Computed values

Na5Nd4Si4O16F (I-4, No. 82), Al incorporated on the Si sublattice | r2SCAN with HSE06 band edges | spectral width of the emission at T = 300 K (e⁻ capture, initial q = 0): 0.67 eV
LiB13C2 (Imma, No. 74), P incorporated on the C sublattice | r2SCAN with HSE06 band edges | spectral width of the emission at T = 300 K (e⁻ capture, initial q = 0): 0.49 eV